Mn5Ir (space group C2/m) / DFT (r2SCAN) / conventional cell volume (Z = 2): 170.3 Å³
YAlB (space group Cmcm) / hybrid DFT (HSE06) / conventional cell volume: 210.1 Å³ / number of formula units Z: 4 / volume per atom: 17.51 Å³
C9H9F3N2O3S (space group P21) / r2SCAN+rVV10 / conventional cell volume: 523.3 Å³ / number of formula units Z: 2 / volume per atom: 9.690 Å³
Sc3TiN4 (space group Cmmm) / hybrid DFT (HSE06) / conventional cell volume: 170.9 Å³ / number of atoms in the cell: 16 / volume per atom: 10.68 Å³
IrZn4C3 (space group P1) / DFT (r2SCAN) / conventional cell volume (64 atoms): 810.9 Å³
SrGaSnH (space group P3m1) / DFT-PBE / conventional cell volume (4 atoms): 90.36 Å³
YCuMgS3 (space group Cmcm) / r2SCAN+rVV10 / conventional cell volume: 428.4 Å³ / number of atoms in the cell: 24
KCaI2Br (space group Cmcm) / DFT (r2SCAN) / conventional cell volume: 756.6 Å³ / number of atoms in the cell: 20
KBrO3 (space group R3m) / r2SCAN+rVV10 / conventional cell volume (hexagonal axes): 243.0 Å³ / number of atoms in the cell: 15
BaAg2O2 (space group I41/amd) / HSEsol / conventional cell volume (20 atoms): 359.8 Å³
PaIO6 (space group R-3) / DFT-PBEsol / conventional cell volume (hexagonal axes, 24 atoms): 374.6 Å³
NaAlSe2 (space group I-42d) / DFT (r2SCAN) / conventional cell volume (Z = 4): 417.6 Å³
TaCu (space group P4/mmm) / DFT (r2SCAN) / conventional cell volume: 29.65 Å³ / number of atoms in the cell: 2
CrTeO6 (space group P4/mmm) / DFT-PBEsol / conventional cell volume (8 atoms): 101.0 Å³
BaAu2 (space group P6/mmm) / DFT (r2SCAN) / conventional cell volume: 85.00 Å³ / number of atoms in the cell: 3
Y2ZrAs3 (space group I4/mmm) / DFT (r2SCAN) / conventional cell volume (12 atoms): 275.9 Å³